First-principles data

formula & symmetry & method & remark & enthalpy of formation [eV per atom] \\
\hline
Zn$_2$Al & Cmmm & PET-MAD-S 1.6 (machine-learned potential) & - & 0.03 \\
K$_4$Ta$_3$O$_{10}$ & I4/mmm & r²SCAN & - & -2.70 \\
NaYIn2Cl6 & R3 & optB88-vdW & - & -2.10 \\
Ba8RhAu2Ga & Cmmm & r²SCAN & - & -0.40 \\
LaPtGa$_2$ & Cmcm & r²SCAN & - & -1.02 \\
Ag2AlGaSe2Te2 & C2 & HSE06 & - & -0.55 \\
CsMnZr$_6$I$_{14}$ & Cmce & r2SCAN+rVV10 & - & -1.14 \\
La$_2$NTe & Cccm & r2SCAN+rVV10 & - & -1.73 \\
LuScCu$_2$Si$_2$ & P-6m2 & PET-OMat-S (machine-learned potential) & - & -0.64 \\
Pt2Zn & Fd-3m & PBEsol & - & 0.06 \\
Bi$_2$Cu$_2$HfO$_4$Se$_2$ & I4/mmm & r²SCAN & - & -1.50 \\
Na$_2$LiIrCl$_6$ & R3 & r²SCAN & - & -1.52 \\
Cu$_2$Zn$_2$Ge & P-3m1 & PBEsol & - & 0.00 \\
stannite Cu$_2$CdSnSe$_4$ & I-42m & SCAN & - & -0.40 \\
TmCu2Ge2 & I4/mmm & r²SCAN & - & -0.52 \\
La$_5$Si$_3$ & I4/mcm & MS2 & - & -0.58 \\
Rb$_4$PdO$_2$ & R-3m & r2SCAN+rVV10 & - & -0.91 \\
Nb$_2$PdSe$_2$S$_4$ & C2/m & r2SCAN+rVV10 & - & -0.91 \\
orthorhombic LaInO$_3$ & Pnma & r2SCAN-L & doubtful: it includes the strain energy of another functional's geometry & -2.75 \\
BaBO$_3$ & P1 & mBEEF & doubtful: it includes the strain energy of another functional's geometry & -2.67 \\
TaCu$_2$Al & P4/mmm & PET-OMat-S (machine-learned potential) & - & -0.12 \\
Ti3WC4 & R-3m & r²SCAN & - & -0.75 \\
NiC4O4·6H2O & P21/c & r2SCAN+U+rVV10 & - & -0.96 \\
CdPb3Se3Te & R3m & PBEsol & - & -0.37 \\